Computed values

Cu3NbTe2S2 (Cmm2) by r²SCAN+rVV10 -> E_form -0.51 eV/atom
BaScSiF (P4/nmm), +0.75% biaxial strain in the (100) plane by r2SCAN meta-GGA -> E(ε) − E(0) 0.771 meV per atom, mean biaxial stress (tension positive) 0.646 GPa